compound, symmetry, theory, result
CrHfSi, Pnma, r2SCAN meta-GGA, electric field gradient V_zz at Hf 2.44 ×10²¹ V/m²; quadrupole asymmetry parameter for hafnium 0.71; size of the Hf NMR quadrupolar coupling C_Q 199 MHz; max. NQR freq. (Hf) 40.3 MHz; electric field gradient V_zz at Cr 1.34 ×10²¹ V/m²; quadrupole asymmetry parameter for chromium 0.66
BiAgOS, Pcca, r2SCAN meta-GGA, electric field gradient V_zz at O 0.60 ×10²¹ V/m²; quadrupole asymmetry parameter for oxygen 0.40; size of the O NMR quadrupolar coupling C_Q 0.373 MHz; max. NQR freq. (O) 0.109 MHz; electric field gradient V_zz at S 5.80 ×10²¹ V/m²; quadrupole asymmetry parameter for sulfur 0.83
Co2CaAsP, I4mm, r2SCAN meta-GGA, electric field gradient V_zz at Ca -0.95 ×10²¹ V/m²; quadrupole asymmetry parameter for calcium 0.00; size of the Ca NMR quadrupolar coupling C_Q 0.934 MHz; max. NQR freq. (Ca) 0.200 MHz; electric field gradient V_zz at Co -2.02 ×10²¹ V/m²; quadrupole asymmetry parameter for cobalt 0.38
Ti4CON2, P2/m, r2SCAN meta-GGA, electric field gradient V_zz at C -0.22 ×10²¹ V/m²; quadrupole asymmetry parameter for carbon 0.51; electric field gradient V_zz at O -0.35 ×10²¹ V/m²; quadrupole asymmetry parameter for oxygen 0.56; size of the O NMR quadrupolar coupling C_Q 0.219 MHz; max. NQR freq. (O) 0.062 MHz